Computed values

crystal	symmetry	method	result
rhombohedral Sr2EuV2O8	#166	DFT (r2SCAN)	volume of the unit cell (hexagonal axes) 544.0 Å³; number of atoms in the cell 39
SrSnTa2O7	Ima2	hybrid DFT (HSE06)	conventional cell volume 599.7 Å³; number of atoms in the cell 44
Ba3(AsO4)2	R-3m	DFT (PBEsol)	conventional cell volume (hexagonal axes) 603.7 Å³; number of formula units Z 3
LaGa2	P6/mmm	DFT (PBE)	volume of the conventional unit cell (3 atoms) 72.37 Å³
LuThB4	P6/mmm	DFT (PBEsol)	conventional cell volume (Z = 1) 71.88 Å³
orthorhombic TaPd2Au	#69	DFT (r2SCAN)	unit-cell volume (Z = 4) 252.7 Å³
LaY2Mg3Rh2Pt	Amm2	DFT (r2SCAN)	unit cell volume (Z = 2) 385.9 Å³
ErS	Fm-3m	DFT (r2SCAN)	cell volume (Z = 4) 161.0 Å³
orthorhombic ScTaO4	#30	MACE-MPA-0+D3(BJ) (machine-learned potential)	volume of the conventional unit cell 140.7 Å³; number of atoms in the cell 12
hexagonal NaCaCd3Tl	#186	DFT (r2SCAN)	unit cell volume 305.3 Å³; number of atoms in the cell 12
half-Heusler TiNiGe	-	DFT (PBEsol)	cell volume V (Z = 4) 174.8 Å³
rhombohedral Ag4Ni3MnO8	#166	DFT (r2SCAN)	unit cell volume (hexagonal axes, Z = 3) 552.0 Å³; volume per atom 11.50 Å³
hexagonal ScPSe2Te2	#187	PBE+D3(BJ)	unit-cell volume 141.4 Å³; number of formula units Z 1
hexagonal Ac5RuS4	#194	DFT (r2SCAN)	conventional cell volume 580.2 Å³; number of atoms in the cell 20
W2S3Te	P3m1	PBE+D3(BJ)	cell volume (6 atoms) 113.5 Å³; volume per atom 18.92 Å³
Pt7InBi2P2	I4/mmm	DFT (r2SCAN)	unit cell volume (Z = 2) 459.8 Å³
HfNiCuAl	P-3m1	SevenNet-0 (machine-learned potential)	cell volume 118.7 Å³; number of formula units Z 2; volume per atom 14.84 Å³
LuO2	C2/m	MACE-MPA-0 (machine-learned potential)	unit cell volume (12 atoms) 146.5 Å³
hexagonal NbMoTe4	#187	DFT-LDA	conventional cell volume (6 atoms) 144.9 Å³
triclinic CaNiF5	#2	r2SCAN+U	unit cell volume 190.5 Å³; number of formula units Z 2
orthorhombic BN	#42	r2SCAN+rVV10	conventional cell volume (Z = 4) 70.81 Å³; volume per atom 8.852 Å³
monoclinic OsCrSb3As	#6	DFT (PBEsol)	cell volume (Z = 1) 121.0 Å³
monoclinic Ga2S3	-	DFT (r2SCAN)	conventional cell volume 439.4 Å³; number of atoms in the cell 20
tetragonal ZrVGe	#139	DFT (r2SCAN)	volume of the conventional unit cell 205.8 Å³; number of atoms in the cell 12